DFT results

Q: What does DFT-r2SCAN give for pyrite-type lithium superoxide?
A: The cell volume is 108.6 Å³ and the number of atoms in the cell is 12.

Q: What does DFT-r2SCAN give for orthorhombic Zn₄STe₃ (Pmm2, no. 25)?
A: The conventional cell volume (8 atoms) is 208.9 Å³.

Q: What does DFT-r2SCAN give for orthorhombic AgCuSr₂ (Amm2, no. 38)?
A: The conventional cell volume is 239.9 Å³ and the number of formula units Z is 2.

Q: What does DFT-r2SCAN give for hexagonal PbAgY (P6̄2m, no. 189)?
A: The cell volume V (9 atoms) is 221.5 Å³.

Task: estimate the DFT-PBEsol result for tetragonal RhLaAsO (P4/nmm, no. 129).
Answer: unit-cell volume (8 atoms) 140.6 Å³ and volume per atom 17.57 Å³

Q: What does DFT-PBEsol give for tetragonal Al₂Ga₂InP₅ (I4̄m2, no. 119)?
A: The unit cell volume is 424.8 Å³ and the number of formula units Z is 2.

Q: What does DFT-PBEsol give for Ta2VC3 (I4/mmm)?
A: The unit cell volume is 124.6 Å³, the number of formula units Z is 2 and the volume per atom is 10.39 Å³.

Task: estimate the DFT-r2SCAN result for VIr2Al8 (Immm).
Answer: volume of the conventional unit cell 328.5 Å³ and number of formula units Z 2

Q: What does PET-OMAD-S (machine-learned potential) give for rhombohedral In₅As₃Sb₂ (R3m, no. 160)?
A: The volume of the conventional unit cell (hexagonal axes, 30 atoms) is 922.0 Å³.

Task: estimate the DFT-r2SCAN result for cubic LuAP (Ia3̄, no. 206).
Answer: unit cell volume (160 atoms) 1797 Å³

Q: What does DFT-HSE06 give for trigonal Ga₃Sr₃Ge₂SbO₁₄ (P321, no. 150)?
A: The unit cell volume (Z = 1) is 313.3 Å³ and the volume per atom is 13.62 Å³.

Task: estimate the MACE-MPA-0 (machine-learned potential) result for tetragonal Al₄CuCo (P4/mmm, no. 123).
Answer: volume of the conventional unit cell 92.91 Å³, number of atoms in the cell 6 and volume per atom 15.48 Å³

Task: estimate the DFT-PBEsol result for tetragonal GaAgV (P4/nmm, no. 129).
Answer: cell volume (Z = 2) 88.76 Å³ and volume per atom 14.79 Å³

Q: What does r2SCAN+rVV10 give for monoclinic AcSrI₅ (P2/m, no. 10)?
A: The unit cell volume is 1306 Å³ and the number of formula units Z is 4.

Q: What does DFT-r2SCAN give for cubic AuPd₄La (F4̄3m, no. 216)?
A: The volume of the conventional unit cell is 439.2 Å³ and the number of formula units Z is 4.

Q: What does DFT-PBE give for CuAu-I ordered GaInAs₂?
A: The volume of the conventional unit cell is 106.5 Å³ and the number of formula units Z is 1.

Q: What does DFT-r2SCAN give for face-centered cubic yttrium?
A: The volume of the unit cell is 132.6 Å³, the number of atoms in the cell is 4 and the volume per atom is 33.16 Å³.

Task: estimate the DFT-PBE result for monoclinic GeSi₃O₈ (P2/m, no. 10).
Answer: volume of the unit cell 102.4 Å³ and number of formula units Z 1

Q: What does r2SCANh give for NaBeN (Cmce)?
A: The unit cell volume (Z = 8) is 257.3 Å³.

Q: What does DFT-r2SCAN give for trigonal Ta₂Ge₃Si (P3₁12, no. 151)?
A: The unit cell volume (18 atoms) is 281.2 Å³.

Task: estimate the DFT-PBEsol result for Cu2SnSSe2 (Cmc21).
Answer: cell volume 520.0 Å³ and number of formula units Z 4

Task: estimate the r2SCAN+rVV10 result for monoclinic K₂RbCsI₄ (P2/m, no. 10).
Answer: cell volume V (8 atoms) 381.1 Å³

Task: estimate the DFT-PBEsol result for tetragonal Cu₄MnS₅ (I4̄, no. 82).
Answer: unit-cell volume (Z = 2) 335.1 Å³

Task: estimate the DFT-r2SCAN result for tetragonal ReNa₂O₄Cl (P4̄, no. 81).
Answer: conventional cell volume 176.4 Å³ and number of atoms in the cell 8